Simulation summary

| Formula | Space group | Functional | Result | experiment |
|---|---|---|---|---|
| PbCd4O5 | I4/m | r2SCAN shifted to the HSE06 gap | long-wavelength index of refraction 2.48; high-frequency relative permittivity 6.15; index of refraction n for 589 nm light 2.75; optical birefringence (λ → ∞) 0.023; birefringence Δn at 589 nm 0.105; direct absorption edge (α = 1 μm⁻¹) 2.66 eV | - |
| SnTeSe4 | #12 | r2SCAN+rVV10 shifted to the HSE06 gap | long-wavelength index of refraction 3.90; high-frequency relative permittivity 15.2; index of refraction n for 589 nm light 4.04; optical birefringence (λ → ∞) 0.437; birefringence Δn at 589 nm 0.193; direct absorption edge (α = 1 μm⁻¹) 1.34 eV | - |
| NpLi2NaBr6 | #146 | r2SCAN+rVV10 shifted to the HSE06 gap | long-wavelength index of refraction 1.78; high-frequency relative permittivity 3.16; index of refraction n for 589 nm light 1.81; optical birefringence (λ → ∞) 0.007; birefringence Δn at 589 nm 0.011; Abbe no. 38 | - |
| NbOCl3 | #113 | r2SCAN+rVV10 shifted to the HSE06 gap | long-wavelength index of refraction 2.07; high-frequency relative permittivity 4.29; index of refraction n for 589 nm light 2.16; optical birefringence (λ → ∞) 0.061; birefringence Δn at 589 nm 0.079; Abbe no. 16 | - |
| Gd2CoZnAs2O2 | P-4m2 | r2SCAN shifted to the HSE06 gap | long-wavelength index of refraction 3.04; high-frequency relative permittivity 9.24; index of refraction n for 589 nm light 3.73; optical birefringence (λ → ∞) 0.447; birefringence Δn at 589 nm 0.947; direct absorption edge (α = 1 μm⁻¹) 1.82 eV | - |
| Th2N2Po | #139 | r2SCAN shifted to the HSE06 gap | long-wavelength index of refraction 3.01; high-frequency relative permittivity 9.07; index of refraction n for 589 nm light 3.51; optical birefringence (λ → ∞) 0.226; birefringence Δn at 589 nm 0.574; direct absorption edge (α = 1 μm⁻¹) 2.11 eV | - |
| C18H17N3S2 | #4 | r2SCAN+rVV10 shifted to the HSE06 gap | long-wavelength index of refraction 1.96; high-frequency relative permittivity 3.84; index of refraction n for 589 nm light 2.10; optical birefringence (λ → ∞) 0.379; birefringence Δn at 589 nm 0.587; Abbe no. 6.8 | - |
| AlCoF5 | #12 | r2SCAN+U shifted to the HSE06 gap | long-wavelength index of refraction 1.43; high-frequency relative permittivity 2.05; index of refraction n for 589 nm light 1.44; optical birefringence (λ → ∞) 0.018; birefringence Δn at 589 nm 0.019; Abbe no. 94 | - |
| PaOBr | #12 | r2SCAN+rVV10 shifted to the HSE06 gap | long-wavelength index of refraction 3.49; high-frequency relative permittivity 12.2; index of refraction n for 589 nm light 2.76; optical birefringence (λ → ∞) 0.640; birefringence Δn at 589 nm 2.319; direct absorption edge (α = 1 μm⁻¹) 1.06 eV | - |
| C26H31NO3 | P1 | r2SCAN+rVV10 shifted to the HSE06 gap | long-wavelength index of refraction 1.69; high-frequency relative permittivity 2.84; index of refraction n for 589 nm light 1.71; optical birefringence (λ → ∞) 0.096; birefringence Δn at 589 nm 0.105; Abbe no. 36 | - |
| MnNb2O6 | Pbcn | r2SCAN+U shifted to the HSE06 gap | long-wavelength index of refraction 2.26; high-frequency relative permittivity 5.10; index of refraction n for 589 nm light 2.35; optical birefringence (λ → ∞) 0.100; birefringence Δn at 589 nm 0.121; Abbe no. 18 | - |
| PaBr11 | P-1 | r2SCAN+rVV10 shifted to the HSE06 gap | long-wavelength index of refraction 2.21; high-frequency relative permittivity 4.86; index of refraction n for 589 nm light 2.41; optical birefringence (λ → ∞) 0.737; birefringence Δn at 589 nm 0.985; Abbe no. 6.4 | - |
| Au2CuRbS2 | #12 | r2SCAN+rVV10 shifted to the HSE06 gap | long-wavelength index of refraction 2.44; high-frequency relative permittivity 5.95; index of refraction n for 589 nm light 2.68; optical birefringence (λ → ∞) 0.346; birefringence Δn at 589 nm 0.516; direct absorption edge (α = 1 μm⁻¹) 2.59 eV | - |
| UTl4Se5 | #87 | r2SCAN shifted to the HSE06 gap with spin–orbit coupling | long-wavelength index of refraction 3.27; high-frequency relative permittivity 10.7; index of refraction n for 589 nm light 3.73; optical birefringence (λ → ∞) 0.047; birefringence Δn at 589 nm 0.108; direct absorption edge (α = 1 μm⁻¹) 1.33 eV | - |
| PbRb2TeS | #11 | r2SCAN+rVV10 shifted to the HSE06 gap | long-wavelength index of refraction 2.38; high-frequency relative permittivity 5.64; index of refraction n for 589 nm light 2.87; optical birefringence (λ → ∞) 0.392; birefringence Δn at 589 nm 1.054; direct absorption edge (α = 1 μm⁻¹) 1.96 eV | - |
| MnTiO3 | C2/m | r2SCAN+U shifted to the HSE06 gap | long-wavelength index of refraction 2.13; high-frequency relative permittivity 4.54; index of refraction n for 589 nm light 2.20; optical birefringence (λ → ∞) 0.049; birefringence Δn at 589 nm 0.055; Abbe no. 22 | MnTiO3 (pyrophanite): refractive index 2.48 (at 589 nm, anisotropic crystal); MnTiO3 (pyrophanite, R-3): size of the birefringence 0.27 (at 589 nm) |
| C6N4S2Cl2 | #14 | r2SCAN+rVV10 shifted to the HSE06 gap | long-wavelength index of refraction 2.22; high-frequency relative permittivity 4.93; index of refraction n for 589 nm light 1.90; optical birefringence (λ → ∞) 0.602; birefringence Δn at 589 nm 0.430; direct absorption edge (α = 1 μm⁻¹) 1.79 eV | - |
| C15H6BrNO3 | #2 | r2SCAN+rVV10 shifted to the HSE06 gap | long-wavelength index of refraction 1.98; high-frequency relative permittivity 3.92; index of refraction n for 589 nm light 2.16; optical birefringence (λ → ∞) 0.677; birefringence Δn at 589 nm 0.915; direct absorption edge (α = 1 μm⁻¹) 2.68 eV | - |
| NpRbI2Br6 | #2 | r2SCAN+rVV10 shifted to the HSE06 gap | long-wavelength index of refraction 2.29; high-frequency relative permittivity 5.26; index of refraction n for 589 nm light 2.51; optical birefringence (λ → ∞) 0.502; birefringence Δn at 589 nm 1.364; direct absorption edge (α = 1 μm⁻¹) 1.15 eV | - |
| CuCsO2 | #63 | r2SCAN shifted to the HSE06 gap | long-wavelength index of refraction 1.86; high-frequency relative permittivity 3.46; index of refraction n for 589 nm light 1.94; optical birefringence (λ → ∞) 0.486; birefringence Δn at 589 nm 0.593; Abbe no. 14 | - |
| LaOSe | #139 | r2SCAN shifted to the HSE06 gap | long-wavelength index of refraction 2.29; high-frequency relative permittivity 5.23; index of refraction n for 589 nm light 2.42; optical birefringence (λ → ∞) 0.224; birefringence Δn at 589 nm 0.245; direct absorption edge (α = 1 μm⁻¹) 2.79 eV | - |
| Sr(PF6)Cl | R3m | r2SCAN shifted to the HSE06 gap | long-wavelength index of refraction 1.47; high-frequency relative permittivity 2.16; index of refraction n for 589 nm light 1.48; optical birefringence (λ → ∞) 0.032; birefringence Δn at 589 nm 0.035; Abbe no. 75 | - |
| BaCuCmSe3 | #63 | r2SCAN+rVV10 shifted to the HSE06 gap | long-wavelength index of refraction 2.62; high-frequency relative permittivity 6.87; index of refraction n for 589 nm light 2.86; optical birefringence (λ → ∞) 0.096; birefringence Δn at 589 nm 0.122; direct absorption edge (α = 1 μm⁻¹) 2.46 eV | - |
| C13H13N3O2 | #4 | r2SCAN+rVV10 shifted to the HSE06 gap | long-wavelength index of refraction 1.72; high-frequency relative permittivity 2.95; index of refraction n for 589 nm light 1.76; optical birefringence (λ → ∞) 0.236; birefringence Δn at 589 nm 0.258; Abbe no. 26 | - |
| Cm2SiCl2 | P-3m1 | r2SCAN+rVV10 shifted to the HSE06 gap | long-wavelength index of refraction 3.83; high-frequency relative permittivity 14.7; index of refraction n for 589 nm light 2.51; optical birefringence (λ → ∞) 1.571; birefringence Δn at 589 nm 1.657; direct absorption edge (α = 1 μm⁻¹) 0.60 eV | - |
| CdICl2 | #2 | r2SCAN+rVV10 shifted to the HSE06 gap | long-wavelength index of refraction 2.00; high-frequency relative permittivity 3.99; index of refraction n for 589 nm light 2.04; optical birefringence (λ → ∞) 0.489; birefringence Δn at 589 nm 0.633; direct absorption edge (α = 1 μm⁻¹) 1.51 eV | - |
| AgBiOSe | Pca21 | r2SCAN shifted to the HSE06 gap | long-wavelength index of refraction 3.15; high-frequency relative permittivity 9.91; index of refraction n for 589 nm light 3.78; optical birefringence (λ → ∞) 0.095; birefringence Δn at 589 nm 0.303; direct absorption edge (α = 1 μm⁻¹) 1.82 eV | - |
| C20H20Cl2N2O4 | P-1 | r2SCAN+rVV10 shifted to the HSE06 gap | long-wavelength index of refraction 1.81; high-frequency relative permittivity 3.28; index of refraction n for 589 nm light 1.89; optical birefringence (λ → ∞) 0.350; birefringence Δn at 589 nm 0.453; direct absorption edge (α = 1 μm⁻¹) 3.25 eV | - |
| UGaBaO5 | #15 | r2SCAN+U shifted to the HSE06 gap | long-wavelength index of refraction 1.90; high-frequency relative permittivity 3.62; index of refraction n for 589 nm light 1.94; optical birefringence (λ → ∞) 0.038; birefringence Δn at 589 nm 0.041; Abbe no. 36 | - |
| CuRb6Si2O8 | #2 | r2SCAN shifted to the HSE06 gap | long-wavelength index of refraction 1.59; high-frequency relative permittivity 2.53; index of refraction n for 589 nm light 1.61; optical birefringence (λ → ∞) 0.061; birefringence Δn at 589 nm 0.072; Abbe no. 47 | - |
| AuAsP2O8 | C2/m | r2SCAN shifted to the HSE06 gap with spin–orbit coupling | long-wavelength index of refraction 1.74; high-frequency relative permittivity 3.01; index of refraction n for 589 nm light 1.77; optical birefringence (λ → ∞) 0.078; birefringence Δn at 589 nm 0.103; Abbe no. 20 | - |
| C44H28LiN4 | #2 | r2SCAN+rVV10 shifted to the HSE06 gap | long-wavelength index of refraction 2.21; high-frequency relative permittivity 4.87; index of refraction n for 589 nm light 3.73; optical birefringence (λ → ∞) 0.724; birefringence Δn at 589 nm 2.727 | - |